{"compound": "TiNb2Pt", "space_group": "P42/mmc", "method": "r²SCAN", "incompressibility [GPa]": 203}
{"compound": "Cd4MnSe4Te", "space_group": "I-4", "method": "HSE06", "incompressibility [GPa]": 48}
{"compound": "Ba4Nb2O9", "space_group": "P63/m", "system": "point defect v_O, lattice site 12i, frac. coords [0.11, 0.36, 0.61]", "method": "r2SCAN with HSE06 band edges", "remark": "further charges may be stable", "zero-phonon line for hole capture in charge state 0 [eV]": 3.59, "relaxation energy E_rel (hole capture, initial charge 0) [eV]": 0.91, "⟨ħω⟩ (h⁺ capture, initial q = 0) [meV]": 50, "lower bound on the electron–phonon coupling strength (Huang–Rhys S) for hole capture at defect charge 0": 18.3, "classical energy barrier for hole capture by multiphonon emission at charge 0 [eV]": 1.98, "emission peak energy for radiative hole capture in charge state 0 [eV]": 2.68}
{"compound": "Ir2MnTa", "space_group": "I4/mmm", "method": "r²SCAN", "tantalum 5d occupation number per atom": 3.9, "normalized first moment of the occupied Ta 5d projected density of states about EF [eV]": -3.62, "manganese 3d occupation number per atom": 5.5, "normalized first moment of the occupied Mn 3d projected density of states about EF [eV]": -3.23, "iridium 5d occupation number per atom": 8.0, "normalized first moment of the occupied Ir 5d projected density of states about EF [eV]": -3.50}